Computed values

Crystal; Symmetry; Functional; Remark; Onset of direct absorption at 1 per μm [eV]; Calculated onset above band gap [eV]; Onset of direct absorption at 10 per μm [eV]; Direct absorption at 589 nm [per μm]; Efficiency of an ideal solar cell 0.5 μm thick by direct absorption [%]
monoclinic Ba7 F34 Fe6 Mn1; C2/m; r2SCAN+U shifted to the HSE06 gap; -; 2.91; 0.11; 5.93; 0.00; 2.0
monoclinic B5 Co1 La1 O10; P2_1/c; r2SCAN+U shifted to the HSE06 gap; -; 5.16; 0.06; 6.76; 0.00; 0.0
C7H10O6; P21; r2SCAN+rVV10 shifted to the HSE06 gap; -; 6.50; 0.21; 7.37; 0.00; 0.0
monoclinic Co1 O4 Sr2; P2_1/c; r2SCAN+U shifted to the HSE06 gap; -; 3.07; 0.04; 3.21; 0.00; 3.8
orthorhombic K3 Na1 Te2; Ibam; r2SCAN+rVV10 shifted to the HSE06 gap; -; 2.81; 0.03; 3.72; 0.00; 6.8
CaAgAsO4; Cmcm; r2SCAN shifted to the HSE06 gap; -; 4.26; 1.14; 5.43; 0.00; 0.0
rhombohedral Br6 Li2 Mn1 Sn1; R3; r2SCAN+U+rVV10 shifted to the HSE06 gap; -; 3.89; 0.15; 3.97; 0.00; 0.1
Na2Ni(NH3)2(NH2)4; I4/m; r2SCAN+rVV10 shifted to the HSE06 gap; -; 3.96; 0.36; 5.57; 0.00; 0.1
monoclinic Mg3(PO4)2·8H2O; C2/c; r2SCAN+rVV10 shifted to the HSE06 gap; -; 7.82; 0.84; 8.65; 0.00; 0.0
monoclinic F6 K2 Pu1 Rb1; P2_1/c; r2SCAN shifted to the HSE06 gap; -; 5.76; 2.35; 6.02; 0.00; 0.1
orthorhombic Ag1 N1 O3; P2_12_12; r2SCAN shifted to the HSE06 gap; -; 3.91; 0.05; 4.09; 0.00; 0.1
monoclinic Dy1 K3 Se6 Y2; C2/m; r2SCAN+rVV10 shifted to the HSE06 gap; 4f levels left out; 3.58; 0.84; 3.67; 0.00; 0.7
rhombohedral Bi3 O6 Y1; R-3; r2SCAN shifted to the HSE06 gap; -; 3.61; 0.11; 4.02; 0.00; 0.8
monoclinic Co1 O5 Sb1 Sr1; C2/c; r2SCAN+U shifted to the HSE06 gap; -; 3.27; 0.22; 3.75; 0.00; 2.4
rhombohedral F6 Ga1 Ni1; R-3; r2SCAN+U shifted to the HSE06 gap; -; 3.54; 0.08; 3.66; 0.00; 1.1
smirnite (Bi2O2(TeO3)); -; r2SCAN+rVV10 shifted to the HSE06 gap; -; 3.46; 0.32; 4.22; 0.00; 1.8
monoclinic K1 Na1 O7 P2 Zn1; P2_1/c; r2SCAN shifted to the HSE06 gap; -; 7.10; 0.83; 7.89; 0.00; 0.0
K2ZrBr4Cl2; C2/m; r2SCAN+rVV10 shifted to the HSE06 gap; -; 4.06; 0.19; 4.17; 0.00; 0.0
tetragonal Cs2 O4 U1; I4/mmm; r2SCAN shifted to the HSE06 gap; -; 4.56; 0.90; 4.60; 0.00; 0.0
monoclinic Cl1 O1 Sb1; C2/m; r2SCAN+rVV10 shifted to the HSE06 gap; -; 4.02; 0.08; 4.45; 0.00; 0.0
monoclinic Cd1 F6 Rb2 Tl2; C2/m; r2SCAN shifted to the HSE06 gap; -; 5.21; 0.40; 5.35; 0.00; 0.0
monoclinic Cl2 Cs2 F4 Hf1; C2/m; r2SCAN+rVV10 shifted to the HSE06 gap; -; 7.37; 0.05; 7.49; 0.00; 0.0
tetragonal Ba4 In2 S5 Se2; P4/mbm; r2SCAN+rVV10 shifted to the HSE06 gap; -; 3.24; 0.10; 3.84; 0.00; 2.5
monoclinic In1 K1 P2 S7; C2; r2SCAN shifted to the HSE06 gap; -; 3.36; 0.16; 3.68; 0.00; 2.1
monoclinic C10H11Cl5N2Re; P2_1/m; r2SCAN+rVV10 shifted to the HSE06 gap; -; 3.10; 0.17; 4.41; 0.00; 2.4
triclinic C12H8AgN3O3S; P-1; r2SCAN+rVV10 shifted to the HSE06 gap; -; 3.30; 0.13; 3.82; 0.00; 2.1
trigonal Ca1 O6 Se1 Ti1; P-31c; r2SCAN shifted to the HSE06 gap; -; 4.35; 0.43; 4.91; 0.00; 0.0
monoclinic Ce1 I1 La1 N2; P2_1/m; r2SCAN+rVV10 shifted to the HSE06 gap; -; 2.81; 0.19; 3.00; 0.00; 6.5
orthorhombic Bi1 Nb1 O4; Pnna; r2SCAN shifted to the HSE06 gap; -; 4.57; 0.22; 4.82; 0.00; 0.0
monoclinic F19 Fe3 Sr5; Cc; r2SCAN+U shifted to the HSE06 gap; -; 5.43; 0.55; 6.46; 0.00; 0.0
monoclinic In1 O6 Rb3 Y2; C2/m; r2SCAN shifted to the HSE06 gap; -; 4.70; 0.13; 5.43; 0.00; 0.0
monoclinic Br6 Sr1 Th1; C2/m; r2SCAN+rVV10 shifted to the HSE06 gap; -; 5.17; 0.16; 5.29; 0.00; 0.0